{"compound": "Ta₅Au intermetallic", "space_group": "P2/m, No. 10", "method": "BEEF-vdW", "calculated band gap Eg [eV]": 0.00}
{"compound": "Rb₃DyHo₂O₆ (rubidium dysprosium holmium oxide)", "space_group": "C2/m, No. 12", "method": "HSE06", "remark": "4f levels left out", "calculated band gap Eg [eV]": 5.09}
{"compound": "KNaGeF₆", "space_group": "Pnma, No. 62", "method": "HSE06", "calculated band gap Eg [eV]": 8.63}
{"compound": "CuPO₃F", "space_group": "P-1, No. 2", "method": "r2SCAN+U", "calculated band gap Eg [eV]": 2.19}